* Sn<sub>3</sub>WO<sub>6</sub> in C2/c, no. 15: r²SCAN+rVV10 elastic constant (C11) 54.3 GPa, elastic constant (C12) 23.5 GPa, elastic constant (C13) 5.0 GPa, elastic constant (C22) 95.0 GPa, elastic constant (C23) 22.5 GPa, elastic constant (C33) 70.8 GPa
* YAg<sub>7</sub>F<sub>12</sub> in P-1, no. 2: r²SCAN elastic constant (C44) 13.5 GPa, elastic constant (C55) 14.4 GPa, elastic constant (C66) 8.6 GPa, elastic constant (C14) -4.6 GPa, elastic constant (C15) -2.5 GPa, elastic constant (C16) -1.6 GPa
* CdSb<sub>2</sub>O<sub>6</sub> in P-31m, no. 162: r²SCAN elastic constant (C11) 284 GPa, elastic constant (C12) 141 GPa, elastic constant (C13) 72.3 GPa, elastic constant (C33) 135 GPa, elastic constant (C44) 38.8 GPa, elastic constant (C15) 2.3 GPa
* C<sub>19</sub>H<sub>20</sub>INO<sub>3</sub> in P1, no. 1: r²SCAN+rVV10 elastic constant (C44) 3.3 GPa, elastic constant (C55) 6.3 GPa, elastic constant (C66) 15.5 GPa, elastic constant (C14) -0.6 GPa, elastic constant (C15) -1.5 GPa, elastic constant (C16) 18.4 GPa
* SrHfGe<sub>2</sub>O<sub>7</sub> in C2, no. 5: r²SCAN elastic constant (C44) 70.4 GPa, elastic constant (C55) 81.3 GPa, elastic constant (C66) 50.0 GPa, elastic constant (C15) -4.7 GPa, elastic constant (C25) 41.9 GPa, elastic constant (C35) 25.3 GPa
* Sc2VTe4 in Cm: r²SCAN+rVV10 elastic constant (C44) 33.4 GPa, elastic constant (C55) 31.9 GPa, elastic constant (C66) 31.3 GPa, elastic constant (C15) -5.3 GPa, elastic constant (C25) 5.9 GPa, elastic constant (C35) 9.2 GPa
* BaBiMgF<sub>7</sub> in P2<sub>1</sub>/c, no. 14: r²SCAN elastic constant (C44) 20.8 GPa, elastic constant (C55) 18.5 GPa, elastic constant (C66) 34.2 GPa, elastic constant (C15) 10.1 GPa, elastic constant (C25) 1.4 GPa, elastic constant (C35) 13.0 GPa
* Zr<sub>6</sub>C<sub>5</sub>O in C2/m, no. 12: r²SCAN elastic constant (C44) 177 GPa, elastic constant (C55) 178 GPa, elastic constant (C66) 171 GPa, elastic constant (C15) -7.0 GPa, elastic constant (C25) 11.0 GPa, elastic constant (C35) 2.3 GPa
* Sr2Ni3Zn2 in C2/m: r²SCAN elastic constant (C44) 28.8 GPa, elastic constant (C55) 14.5 GPa, elastic constant (C66) 22.3 GPa, elastic constant (C15) -4.1 GPa, elastic constant (C25) 6.9 GPa, elastic constant (C35) -3.1 GPa
* C<sub>2</sub>H<sub>4</sub>NaO<sub>6</sub>P in P2/c, no. 13: r²SCAN+rVV10 elastic constant (C46) -1.6 GPa
* Sr<sub>2</sub>Mn(BO<sub>3</sub>)<sub>2</sub> in C2/m, no. 12: r²SCAN+U elastic constant (C11) 215 GPa, elastic constant (C12) 74.2 GPa, elastic constant (C13) 60.5 GPa, elastic constant (C22) 256 GPa, elastic constant (C23) 57.6 GPa, elastic constant (C33) 141 GPa
* BiAlF<sub>6</sub> in R-3, no. 148: r²SCAN elastic constant (C11) 47.0 GPa, elastic constant (C12) -11.3 GPa, elastic constant (C13) 19.0 GPa, elastic constant (C33) 71.4 GPa, elastic constant (C44) 44.9 GPa, elastic constant (C14) -20.7 GPa